Crystal; Space group; Case; Functional; Remark; Result
amorphous Sb37Ge18Te45; -; -; r2SCAN+rVV10; a learned potential made the glass; "density (d) 5.806 g/cm3; modulus of elasticity in tension 24.861 GPa; mean coordination number ⟨r⟩ 2.870; avg. bond length 2.830 Å; energy of formation ΔEf 0.055 eV/atom"
Ca2BiO2(AsO4); Cmc21, #36; -; HSE06; -; "calculated Eg^dir 4.58 eV; calculated Eg^SOC 4.15 eV"
ScBiS3; R3c, #161; biaxial ε∥ = +2%, (0001) plane; PBEsol; doubtful: two programs disagree under PBEsol; harmonic mean of the directional hole effective masses 0.981 mₑ
CsSc5S8; C2/m, #12; -; r2SCAN; -; "mean Cs Bader volume 35.9 Å3; mean Sc Bader volume 10.1 Å3; mean S Bader volume 29.7 Å3"